Q: What does DFT-HSE06 give for Sr substituting for Ba in Ba3Cr2S6 (space group R-3c) (1 in 12) (remark: not the ground state; doubtful: it includes the strain energy of another functional's geometry)?
A: The energy of substitution is 0.2 eV.

Q: What does r2SCAN+SOC give for the Mo_V defect in Y₂VIr₃ intermetallic (space group R3̄m, no. 166) (1/4 substitution)?
A: The energy of substitution is 0.7 eV.

Q: What does vdW-DF2 give for P substituting for Se (site 1 of 4) in In3GaSe4 (space group P-6m2) (1 in 24) (remark: doubtful: it includes the strain energy of another functional's geometry)?
A: The energy of substitution is 1.2 eV.

Task: estimate the WC result for Ni substituting for Rh in Ba3CaRh2O9 (space group P-3m1) (1 in 4) (remark: doubtful: it includes the strain energy of another functional's geometry).
Answer: energy of substitution 0.8 eV

Task: estimate the DFT-PBEsol result for the Bi_Sn defect in Au₈Sn intermetallic (space group I4/mmm, no. 139) (1/8 substitution).
Answer: energy of substitution 0.6 eV

Q: What does rVV10 give for the Hf_Nb defect (site 1 of 2) in niobium selenide NbSe₂ (space group P6₃/mmc, no. 194) (1/12 substitution)?
A: The energy of substitution is -1.1 eV.

Task: estimate the MACE-MPA-0 (machine-learned potential) result for the Cd_Ag defect in Ag₃SO₄F (space group P4̄3m, no. 215) (1/12 substitution).
Answer: energy of substitution -1.6 eV

Task: estimate the DFT-HSE06 result for the Lu_Ta defect in tantalum vanadium oxide Ta₂VO₆ (space group P4₂/mnm, no. 136) (1/8 substitution) (remark: not the ground state; doubtful: it includes the strain energy of another functional's geometry).
Answer: energy of substitution -1.4 eV

Task: estimate the DFT-r2SCAN result for the Al_Co defect in zirconium cobalt phosphide Zr₄CoP (space group P4/mcc, no. 124) (1/4 substitution).
Answer: energy of substitution -0.4 eV

Task: estimate the r2SCAN+SOC result for the Ag_In defect in MgPd₃In₃ intermetallic (space group R3̄m, no. 166) (1/12 substitution) (remark: doubtful: it includes the strain energy of another functional's geometry).
Answer: energy of substitution 0.5 eV

Q: What does DFT-r2SCAN give for the As_Si defect (site 2 of 2) in palladium silicide Pd₂Si (space group P31m, no. 157) (1/9 substitution)?
A: The energy of substitution is 0.6 eV.

Q: What does PET-MAD-S 1.6 (machine-learned potential) give for Cd substituting for Hg in MgHgSi2P4 (space group I-4) (1 in 5)?
A: The energy of substitution is -0.7 eV.

Task: estimate the MACE-MPA-0 (machine-learned potential) result for the Au_Mg defect in MgAg₂GeO₄ (space group I4̄, no. 82) (1/4 substitution).
Answer: energy of substitution 6.3 eV

Q: What does DFT-HSE06 give for the Ta_Zr defect in ZrTi₄Co intermetallic (space group P4/mmm, no. 123) (1/4 substitution)?
A: The energy of substitution is 0.1 eV.

Q: What does rev-vdW-DF2 give for the In_Sb defect (5-fold site) in stibnite Sb₂S₃ (1/16 substitution) (remark: doubtful: it includes the strain energy of another functional's geometry)?
A: The energy of substitution is -0.2 eV.

Task: estimate the DFT-r2SCAN result for the Y_La defect in lanthanum hafnium oxide La₂HfO₅ (space group Cmcm, no. 63) (1/8 substitution).
Answer: energy of substitution -0.4 eV